At the r2SCAN level, the (20-1) facet of monoclinic PdSi2Y2 (C2/m, no. 12) (Y termination above Si, Y and Si) shows a work function of 3.0 eV.

At the r2SCAN level, orthorhombic HfPdZn (Cmcm, no. 63) shows a volume of 17 Å³ per atom.